Computed values

W3S3TeSe2 (Cm) was studied in r²SCAN+D3(BJ), where its volume of the conventional unit cell (18 atoms) equals 361.0 Å³. Within PBE, LiF (Fm-3m) is found to have a volume of the conventional unit cell (Z = 4) of 67.17 Å³. InHgAsSe (Cm) was studied in LDA, where its conventional cell volume (8 atoms) equals 220.3 Å³. Within HSE06, tungsten molybdenum telluride (W3MoTe8) (P63/mmc) is found to have a volume of the unit cell of 650.9 Å³ and a number of formula units Z of 2. Within PET-OMat-S (machine-learned potential), NiCoGeSi (P21/m) is found to have a unit cell volume of 102.1 Å³ and a number of formula units Z of 2. Within r2SCAN, sulvanite-type TaCu3Se4 (P-43m) is found to have a unit-cell volume (Z = 1) of 182.0 Å³ and a volume per atom of 22.75 Å³. BiInRbCsI6 (F-43m) was studied in LDA, where its unit cell volume equals 1794 Å³, its number of formula units Z equals 4 and its volume per atom equals 44.85 Å³. Within r²SCAN+rVV10, magnesium indium aluminum telluride (MgInAlTe4) (I-4) is found to have a conventional cell volume (Z = 2) of 469.1 Å³.